Calculated properties

[DFT (r2SCAN)] cubic Sc6CBi2 in Fm-3m, #225: intraband plasma frequency = 2.58 eV, √⟨v_F²⟩ = 3.02 ×10⁵ m/s, product of resistivity and mean free path = 24.0 ×10⁻¹⁶ Ω m², degree of spin polarization of the current = -18 %
[DFT (r2SCAN)] Rh3Ir in Cmmm: intraband plasma frequency = 9.35 eV, √⟨v_F²⟩ = 6.31 ×10⁵ m/s, product of resistivity and mean free path = 3.72 ×10⁻¹⁶ Ω m², lowest plasma frequency ω_p = 9.21 eV, largest intraband plasma frequency = 9.61 eV, ρλ product along the best axis = 3.51 ×10⁻¹⁶ Ω m²
[DFT (r2SCAN)] CaMgAuAl in C2/m: intraband plasma frequency = 4.08 eV, √⟨v_F²⟩ = 6.04 ×10⁵ m/s, product of resistivity and mean free path = 19.3 ×10⁻¹⁶ Ω m², lowest plasma frequency ω_p = 3.43 eV, largest intraband plasma frequency = 4.54 eV, ρλ product along the best axis = 16.6 ×10⁻¹⁶ Ω m²
[DFT (r2SCAN)] rhombohedral La3Mg2Zn7 in R-3m, #166: intraband plasma frequency = 3.68 eV, √⟨v_F²⟩ = 3.96 ×10⁵ m/s, product of resistivity and mean free path = 15.5 ×10⁻¹⁶ Ω m², lowest plasma frequency ω_p = 3.35 eV, largest intraband plasma frequency = 3.83 eV, ρλ product along the best axis = 14.7 ×10⁻¹⁶ Ω m²
[DFT (r2SCAN)] tetragonal TaRh5Ga4 in P4/mmm, #123: intraband plasma frequency = 4.44 eV, √⟨v_F²⟩ = 5.60 ×10⁵ m/s, product of resistivity and mean free path = 16.1 ×10⁻¹⁶ Ω m², lowest plasma frequency ω_p = 3.88 eV, largest intraband plasma frequency = 4.70 eV, ρλ product along the best axis = 14.3 ×10⁻¹⁶ Ω m²
[DFT (r2SCAN)] cubic PdTi4S8 in F-43m, #216: intraband plasma frequency = 0.97 eV, √⟨v_F²⟩ = 2.31 ×10⁵ m/s, product of resistivity and mean free path = 136 ×10⁻¹⁶ Ω m²
[DFT (r2SCAN)] tetragonal Ir2TaAl in P4/mmm, #123: intraband plasma frequency = 6.75 eV, √⟨v_F²⟩ = 8.19 ×10⁵ m/s, product of resistivity and mean free path = 9.28 ×10⁻¹⁶ Ω m², lowest plasma frequency ω_p = 6.71 eV, largest intraband plasma frequency = 6.83 eV, ρλ product along the best axis = 8.81 ×10⁻¹⁶ Ω m²
[DFT (r2SCAN)] tetragonal LaRhPdSnSb in P4/nmm, #129: intraband plasma frequency = 4.26 eV, √⟨v_F²⟩ = 5.67 ×10⁵ m/s, product of resistivity and mean free path = 16.2 ×10⁻¹⁶ Ω m², lowest plasma frequency ω_p = 4.09 eV, largest intraband plasma frequency = 4.35 eV, ρλ product along the best axis = 15.2 ×10⁻¹⁶ Ω m²